Within r2SCAN, ErMgPd (#189) is found to have an energy above the convex hull of 0.0 meV/atom, a DOS at E_F of 0.73 per eV per atom, a γ_bare of 5.16 mJ/(mol K²) and a density of 7.85 g/cm3.
Within r2SCAN, Au5La2Pd5 (#47) is found to have an energy above the convex hull of 25 meV/atom, an atomisation energy per atom of 4.45 eV atom⁻¹, a DOS at E_F of 0.30 per eV per atom, a γ_bare of 8.4 mJ/(mol K²), a density of 12.65 g/cm3 and an energy of formation including the spin-orbit interaction of -0.670 eV atom⁻¹.
Rh2SnY3 (#123) was studied in r2SCAN, where its energy above the convex hull equals 73 meV/atom, its atomisation energy per atom equals 5.23 eV atom⁻¹, its DOS at E_F equals 0.43 per eV per atom, its γ_bare equals 6.12 mJ/(mol K²), its density equals 7.38 g/cm3 and its energy of formation including the spin-orbit interaction equals -0.815 eV atom⁻¹.
Within r2SCAN, Ti2CoB2 (Cmmm) is found to have an energy above the convex hull of 25 meV/atom, an atomisation energy per atom of 6.10 eV atom⁻¹, a DOS at E_F of 0.42 per eV per atom, a γ_bare of 4.90 mJ/(mol K²) and a density of 5.59 g/cm3.
Within r2SCAN, Al2Au2La (#129) is found to have an energy above the convex hull of 0.0 meV/atom, an atomisation energy per atom of 4.42 eV atom⁻¹, a DOS at E_F of 0.54 per eV per atom, a γ_bare of 6.30 mJ/(mol K²), a density of 9.37 g/cm3 and an energy of formation including the spin-orbit interaction of -0.865 eV atom⁻¹.
Ca3Au7Sn4 (Imm2) was studied in r2SCAN, where its energy above the convex hull equals 22 meV/atom, its atomisation energy per atom equals 3.63 eV atom⁻¹, its DOS at E_F equals 0.36 per eV per atom, its γ_bare equals 11.9 mJ/(mol K²), its density equals 10.42 g/cm3 and its energy of formation including the spin-orbit interaction equals -0.550 eV atom⁻¹.
Within r2SCAN, BiLaRh (#189) is found to have an energy above the convex hull of 29 meV/atom, an atomisation energy per atom of 4.75 eV atom⁻¹, a DOS at E_F of 0.44 per eV per atom, a γ_bare of 3.12 mJ/(mol K²), a density of 10.23 g/cm3 and an energy of formation including the spin-orbit interaction of -0.837 eV atom⁻¹.
Within r2SCAN, Zr3CSbN (P-3m1) is found to have an energy above the convex hull of 115 meV/atom, an atomisation energy per atom of 6.52 eV atom⁻¹, a DOS at E_F of 0.52 per eV per atom, a γ_bare of 7.32 mJ/(mol K²), a density of 7.34 g/cm3 and an energy of formation including the spin-orbit interaction of -1.179 eV atom⁻¹.
CS4Sc8Se3 (#166) was studied in r2SCAN, where its energy above the convex hull equals 48 meV/atom, its atomisation energy per atom equals 5.56 eV atom⁻¹, its DOS at E_F equals 0.44 per eV per atom, its γ_bare equals 16.5 mJ/(mol K²) and its density equals 4.21 g/cm3.
Within r2SCAN, CrFe3Sb4 (P-3m1) is found to have an energy above the convex hull of 98 meV/atom, an atomisation energy per atom of 3.40 eV atom⁻¹, a DOS at E_F of 0.55 per eV per atom, a γ_bare of 10.32 mJ/(mol K²), a density of 7.65 g/cm3 and an energy of formation including the spin-orbit interaction of 0.062 eV atom⁻¹.
Ag2CuSnSe4 (I-4) was studied in r2SCAN+rVV10, where its energy above the convex hull equals 27 meV/atom, its atomisation energy per atom equals 3.34 eV atom⁻¹, its DOS at E_F equals 0.61 per eV per atom, its γ_bare equals 11.44 mJ/(mol K²), its density equals 5.92 g/cm3 and its energy of formation including the spin-orbit interaction equals -0.242 eV atom⁻¹.
Within r2SCAN, Al3CaPd (#11) is found to have an energy above the convex hull of 71 meV/atom, an atomisation energy per atom of 3.96 eV atom⁻¹, a DOS at E_F of 0.43 per eV per atom, a γ_bare of 5.10 mJ/(mol K²) and a density of 3.91 g/cm3.
Within r2SCAN, IrNi5 (#8) is found to have an energy above the convex hull of 57 meV/atom, an atomisation energy per atom of 5.01 eV atom⁻¹, a DOS at E_F of 1.36 per eV per atom, a γ_bare of 19.20 mJ/(mol K²), a density of 11.88 g/cm3 and an energy of formation including the spin-orbit interaction of 0.044 eV atom⁻¹.
Within r2SCAN+U, Ba2Mn2O5 (#74) is found to have an energy above the convex hull of 76 meV/atom, a DOS at E_F of 0.10 per eV per atom, a γ_bare of 2.25 mJ/(mol K²) and a density of 5.79 g/cm3.
Within r2SCAN, CrSb3Yb (#57) is found to have an energy above the convex hull of 22 meV/atom, an atomisation energy per atom of 3.12 eV atom⁻¹, a DOS at E_F of 0.44 per eV per atom, a γ_bare of 5.15 mJ/(mol K²), a density of 8.04 g/cm3 and an energy of formation including the spin-orbit interaction of -0.495 eV atom⁻¹.
Ga2TiZn (#123) was studied in r2SCAN, where its energy above the convex hull equals 0.0 meV/atom, its atomisation energy per atom equals 3.37 eV atom⁻¹, its DOS at E_F equals 0.26 per eV per atom, its γ_bare equals 2.48 mJ/(mol K²) and its density equals 7.07 g/cm3.